DFT results

| Formula | Symmetry | Theory | Unit cell volume [Å³] | Number of formula units Z |
|---|---|---|---|---|
| HgCdSe<sub>2</sub> | Cm | PET-MAD-S 1.6+D3(BJ) (machine-learned potential) | 461.0 | 4 |